DFT results

Within r²SCAN, epsilon-GaSe is found to have an ion-clamped dielectric constant (r²SCAN) of 6.86. In experiments on it, the electronic permittivity is 6.73 (ε, in the basal plane, infrared reflectivity). β-Li2TiO3 was studied in HSE06 with spin-orbit coupling where it matters, at 300 K, where its m*_DOS,h (HSE06) equals 5.83 m_e.